1. V4AuAlB2 [Amm2]: r2SCAN+D3(BJ) cell volume (Z = 2) 198.8 Å³
2. SrCoPd [P4mm, #99]: r2SCAN meta-GGA cell volume (Z = 26) 1593 Å³
3. TlCdBiCl6 [P312, #149]: PET-OMAD-S (machine-learned potential) cell volume (9 atoms) 281.4 Å³
4. BaSrCo4P8 [P4/mmm, #123]: r2SCAN meta-GGA cell volume 234.6 Å³, number of formula units Z 1
5. MoGe2 (molybdenum digermanide) [Pnma, #62]: r2SCAN meta-GGA cell volume (12 atoms) 188.8 Å³
6. CdZnS2 [R3m, #160]: DFT (PBEsol) cell volume (hexagonal axes, 24 atoms) 524.6 Å³
7. In2TeS2 [I41md, #109]: HSEsol cell volume (Z = 4) 621.4 Å³
8. BiRhO2S [P4mm, #99]: DFT (PBE) cell volume (Z = 1) 82.33 Å³, volume per atom 16.47 Å³
9. ScInAl2N4 [Aem2, #39]: DFT (PBE) cell volume 409.0 Å³, number of formula units Z 4
10. Ag3Bi2SbO6 [P-3m1, #164]: DFT (PBE) cell volume 187.7 Å³, number of formula units Z 1
11. LaAgZnAs2 [P3m1]: DFT-LDA cell volume 107.1 Å³, number of atoms in the cell 5
12. Y2RuZnC [P4/mmm, #123]: DFT (PBEsol) cell volume (Z = 1) 92.25 Å³
13. DyMn2O5 [Pbam, #55]: r2SCAN+U cell volume (32 atoms) 349.4 Å³
14. orthorhombic Ni4B3: HSE06 hybrid DFT cell volume 228.2 Å³, number of atoms in the cell 28, volume per atom 8.150 Å³
15. Zn2Ge [Fm-3m]: r2SCAN-L cell volume (Z = 4) 214.7 Å³
16. BaLaMn2O6 [R32, #155]: r2SCAN meta-GGA cell volume (hexagonal axes, 30 atoms) 356.4 Å³
17. AuAlTiSe4 [I-4, #82]: HSE06 hybrid DFT cell volume 360.5 Å³, number of atoms in the cell 14, volume per atom 25.75 Å³
18. VNi7 [Fm-3m, #225]: r2SCAN meta-GGA cell volume 343.0 Å³, number of formula units Z 4
19. NbAuIn [P63/mmc]: PET-OMat-S (machine-learned potential) cell volume 115.3 Å³, number of formula units Z 2
20. MnCoGa [I4mm, #107]: DFT (PBEsol) cell volume 72.73 Å³, number of atoms in the cell 6, volume per atom 12.12 Å³
21. hcp cobalt [P63/mmc, #194]: MEAM (force field) cell volume 22.10 Å³, number of atoms in the cell 2
22. LaAu [Pm-3m, #221]: DFT-LDA cell volume (2 atoms) 49.78 Å³
23. BaTh2As3 [P-3m1]: r2SCAN meta-GGA cell volume (6 atoms) 181.3 Å³
24. Cr3Sn [Pm-3n, #223]: r2SCAN meta-GGA cell volume (8 atoms) 107.3 Å³
25. Cs3MnBr7 [P4/mbm]: r2SCAN+U+rVV10 cell volume (Z = 2) 790.0 Å³
26. AlB2-type titanium diboride [P6/mmm, #191]: vdW-DF2 cell volume 26.49 Å³, number of formula units Z 1, volume per atom 8.830 Å³
27. CaO2 (calcium peroxide) [Immm, #71]: HSE06 hybrid DFT cell volume (6 atoms) 76.57 Å³
28. PtAu8 [I4/mmm]: DFT (PBEsol) cell volume (18 atoms) 301.4 Å³, volume per atom 16.74 Å³
29. Al4As3Sb [Pmm2, #25]: r2SCAN meta-GGA cell volume 195.3 Å³, number of atoms in the cell 8
30. TiCoPt [Cmcm, #63]: r2SCAN meta-GGA cell volume (Z = 4) 165.0 Å³, volume per atom 13.75 Å³
31. Y2Zn3 [Cmcm, #63]: r2SCAN meta-GGA cell volume (Z = 4) 428.6 Å³
32. Ti2SiGeO8 [Imm2]: DFT (PBEsol) cell volume 227.0 Å³, number of formula units Z 2